DFT results

Within HSE06 with spin–orbit coupling, holes in NaCd4P3 in R-3m is found to have a Seebeck coefficient at 300 K (doping 1e+18 per cm³) of 467 μV/K, a Seebeck coefficient at 300 K (doping 1e+19 per cm³) of 280 μV/K, a Seebeck coefficient at 300 K (doping 1e+20 per cm³) of 123 μV/K and a Seebeck coefficient at 300 K (doping 1e+21 per cm³) of 36 μV/K.

Within r2SCAN with spin–orbit coupling, holes in Cs2PSe5 in P-1 is found to have a Seebeck coefficient at 300 K (doping 1e+18 per cm³) of 623 μV/K, a Seebeck coefficient at 300 K (doping 1e+19 per cm³) of 424 μV/K, a Seebeck coefficient at 300 K (doping 1e+20 per cm³) of 227 μV/K and a Seebeck coefficient at 300 K (doping 1e+21 per cm³) of 47 μV/K.

Electron transport in rhombohedral CFO3Rb3 in R-3c was studied in HSE06 with spin–orbit coupling, where its Seebeck coefficient at 300 K (doping 1e+18 per cm³) equals -408 μV/K, its Seebeck coefficient at 300 K (doping 1e+19 per cm³) equals -217 μV/K and its Seebeck coefficient at 300 K (doping 1e+20 per cm³) equals -70 μV/K.

Electron transport in monoclinic ordered Cd0.5Zn0.5Te in Cm was studied in HSE06 with spin–orbit coupling, where its Seebeck coefficient at 300 K (doping 1e+18 per cm³) equals -214 μV/K and its Seebeck coefficient at 300 K (doping 1e+19 per cm³) equals -72 μV/K.

Within r2SCAN with spin–orbit coupling, p-type conduction in orthorhombic AsCa3Sb in Pmmn (remark: The undoped crystal's own electrons and holes change the coefficient by 10 μV/K or more up to 10¹⁸ per cm³ at 900 K, and the second set's often at heavier doping and lower temperature too. Those values hang on the gap, and on giving electrons and holes the same relaxation time. r2SCAN usually makes a gap too narrow. HSE06 gives these bands a gap of 1.19 eV) is found to have a Seebeck coefficient at 300 K (doping 1e+18 per cm³) of 456 μV/K, a Seebeck coefficient at 300 K (doping 1e+19 per cm³) of 264 μV/K, a Seebeck coefficient at 300 K (doping 1e+20 per cm³) of 107 μV/K and a Seebeck coefficient at 300 K (doping 1e+21 per cm³) of 17 μV/K.

Within r2SCAN with spin–orbit coupling, electron transport in pyrite-type RuTe2 (remark: The undoped crystal's own electrons and holes change the coefficient by 10 μV/K or more up to 10¹⁸ per cm³ at 300 K, up to 10¹⁹ at 600 K and up to 10¹⁹ at 900 K, and the second set's often at heavier doping and lower temperature too. Those values hang on the gap, and on giving electrons and holes the same relaxation time. r2SCAN usually makes a gap too narrow. HSE06 gives these bands a gap of 0.72 eV) is found to have a Seebeck coefficient at 300 K (doping 1e+18 per cm³) of -315 μV/K, a Seebeck coefficient at 300 K (doping 1e+19 per cm³) of -148 μV/K and a Seebeck coefficient at 300 K (doping 1e+20 per cm³) of -42 μV/K.

Within HSE06 with spin–orbit coupling, holes in BaSr2(PO4)2 in R-3m is found to have a Seebeck coefficient at 300 K (doping 1e+18 per cm³) of 780 μV/K, a Seebeck coefficient at 300 K (doping 1e+19 per cm³) of 582 μV/K, a Seebeck coefficient at 300 K (doping 1e+20 per cm³) of 386 μV/K and a Seebeck coefficient at 300 K (doping 1e+21 per cm³) of 199 μV/K.

Electron transport in triclinic BiO6VZn2 in P-1 was studied in HSE06 with spin–orbit coupling, where its Seebeck coefficient at 300 K (doping 1e+18 per cm³) equals -730 μV/K, its Seebeck coefficient at 300 K (doping 1e+19 per cm³) equals -532 μV/K, its Seebeck coefficient at 300 K (doping 1e+20 per cm³) equals -334 μV/K and its Seebeck coefficient at 300 K (doping 1e+21 per cm³) equals -139 μV/K.

Within r2SCAN with spin–orbit coupling, p-type conduction in hexagonal Se2W in P-6m2 (remark: The undoped crystal's own electrons and holes change the coefficient by 10 μV/K or more up to 10¹⁸ per cm³ at 900 K, and the second set's often at heavier doping and lower temperature too. Those values hang on the gap, and on giving electrons and holes the same relaxation time. r2SCAN usually makes a gap too narrow. HSE06 gives these bands a gap of 1.42 eV) is found to have a Seebeck coefficient at 300 K (doping 1e+18 per cm³) of 482 μV/K, a Seebeck coefficient at 300 K (doping 1e+19 per cm³) of 290 μV/K, a Seebeck coefficient at 300 K (doping 1e+20 per cm³) of 146 μV/K and a Seebeck coefficient at 300 K (doping 1e+21 per cm³) of 39 μV/K.

Electron transport in triclinic Ag3Cu3P2S8 in P1 was studied in r2SCAN with spin–orbit coupling, where its Seebeck coefficient at 300 K (doping 1e+18 per cm³) equals -317 μV/K, its Seebeck coefficient at 300 K (doping 1e+19 per cm³) equals -140 μV/K, its Seebeck coefficient at 300 K (doping 1e+20 per cm³) equals -44 μV/K and its Seebeck coefficient at 300 K (doping 1e+21 per cm³) equals -47 μV/K.

Holes in AgGaGeSe4 in I-4 was studied in r2SCAN with spin–orbit coupling, where its Seebeck coefficient at 300 K (doping 1e+18 per cm³) equals 738 μV/K, its Seebeck coefficient at 300 K (doping 1e+19 per cm³) equals 540 μV/K, its Seebeck coefficient at 300 K (doping 1e+20 per cm³) equals 344 μV/K and its Seebeck coefficient at 300 K (doping 1e+21 per cm³) equals 154 μV/K.

Within r2SCAN with spin–orbit coupling, electron transport in tetragonal BCaN3Sr2 in P4/mmm is found to have a Seebeck coefficient at 300 K (doping 1e+18 per cm³) of -361 μV/K, a Seebeck coefficient at 300 K (doping 1e+19 per cm³) of -176 μV/K and a Seebeck coefficient at 300 K (doping 1e+20 per cm³) of -52 μV/K.